rSCAN run on Zn-Ag compound ZnAg3 (No. 221) finished: energy of formation = 0.0 eV/atom
r²SCAN+rVV10 run on C12H26Br2CaN6O8 (No. 2) finished: shear modulus = 8.5 GPa, Young's modulus = 22.0 GPa, Poisson ratio = 0.29, density = 1.81 g/cm³, hydrostatic bulk modulus = 16.4 GPa, universal anisotropy index = 2.5